Na6RuF12 (P-1) / r2SCAN / theoretical bandgap energy: 1.01 eV
MgIr2Sn2 (P-3m1), biaxial ε∥ = +1.5%, (11-20) plane / PET-OMat-S (machine-learned potential) / ΔE vs. the undeformed cell: 5.338 meV atom⁻¹ / mean in-plane normal stress in the tension-positive convention: 2.864 GPa
amorphous Hf0.59Al0.24Ta0.17Ox / r²SCAN+rVV10 (remark: a learned potential made the glass) / specific mass: 8.06 g/cm^3
Ti3Pt4Bi2Sb2(101) (I-42m), outermost layer a half-occupied layer of Bi, subsurface Pt, from the bulk band edges / HSE06 / surface ionization potential (IP): 4.62 eV
MgZrNi2Sb2 (I-42d), at 300 K / r2SCAN / lattice thermal conductivity along the a axis: 8.6 W/(m·K) / lattice contribution to the b-axis thermal conductivity: 8.6 W/(m·K) / c-axis lattice thermal conductivity: 7.9 W/(m·K)
LiV2MoRh4Sb4 (P-42m) / r2SCAN / magnetization M: 0.00 μB/atom
CuMgInF6 (P42nm) / r2SCAN / real part of the dielectric function at 633 nm: 2.2 / imaginary permittivity ε″ at 633 nm: 0.97
LuMo2SiC (Cmcm) / r2SCAN / magnetization M: 0.00 μB/atom
CaMgB14 (Imma) / r2SCAN / B0: 189 GPa
PSeCl9 (Ima2) / r²SCAN+rVV10 / hull distance: 0.0 meV atom⁻¹ / cohesive energy of the solid: 2.34 eV atom⁻¹ / volumetric mass density: 2.50 g/cm^3
Ba2TiOF6 (Cc) / r2SCAN (remark: signs depend on the cell's orientation) / ionic contribution to the clamped EO tensor element r33: 12.0 pm/V / ionic contribution to the clamped EO tensor element r11: -7.88 pm/V / ionic contribution to the clamped EO tensor element r31: -7.69 pm/V / ionic contribution to the clamped EO tensor element r51: 6.93 pm/V / ionic contribution to the clamped EO tensor element r53: -5.72 pm/V / ionic contribution to the clamped EO tensor element r13: 4.43 pm/V
ZrTeS4 (P2/m), applied [100]–[010] shear of +1.8% / LDA / lowest Γ-point phonon frequency excluding acoustic modes (imaginary reported as negative): 54.96 1/cm
Ag3VCl2F6 (C2/m) / r2SCAN / hull distance: 0.0 meV atom⁻¹ / cohesive energy of the solid: 3.68 eV atom⁻¹ / volumetric mass density: 4.63 g/cm^3
Rh2Te3 (R-3c) / r2SCAN / enthalpy of formation: -0.43 eV atom⁻¹
CsKTiSe3 (C2/m) / HSE06 / theoretical bandgap energy: 2.07 eV
Cu2CdSnTe3S(010) (Cm), outermost layer a half-occupied layer of Te, subsurface Cu, from the bulk band edges / r²SCAN+rVV10 / surface electron affinity (EA): 4.87 eV
La3SiN (Pnma) / r²SCAN+rVV10 / 11 component of the elastic stiffness tensor in Voigt notation: 84.0 GPa / 12 component of the elastic stiffness tensor in Voigt notation: 66.2 GPa / 13 component of the elastic stiffness tensor in Voigt notation: 68.3 GPa / 22 component of the elastic stiffness tensor in Voigt notation: 116 GPa / 23 component of the elastic stiffness tensor in Voigt notation: 59.1 GPa / 33 component of the elastic stiffness tensor in Voigt notation: 95.3 GPa
Mn3Co4Al(114) (I4/mmm) / r2SCAN / surface energy: 2.40 J m⁻²
Cmcm TiSi2(001) on I41/amd ThCl4(101) / r²SCAN+rVV10 / shortest interatomic distance across the interface: 2.49 angstrom / dipole potential step across the interface: 0.0395 eV
Cu2AgAu9 (P4/mmm) / r2SCAN / ⟨V_Bader⟩(Cu): 11.5 Å³ / ⟨V_Bader⟩(Ag): 15.1 Å³ / ⟨V_Bader⟩(Au): 17.8 Å³
AgAuI2 (C2/m) / PBEsol / θD from elastic constants: 101.6 K
Ag6Sn (R-3m) / r2SCAN (remark: elastically unstable) / volumetric mass density: 9.97 g/cm^3
HfZrAu (P4/mmm) / r2SCAN / Fermi-level DOS including spin-orbit effects: 0.35 per eV per atom
Ba6As3O (Cmc21), 300 K / r²SCAN+rVV10 / median mean free path of heat carriers: 29 nm / median vg (heat carriers): 1.5 km/s / median relaxation time of heat-carrying phonons: 15 ps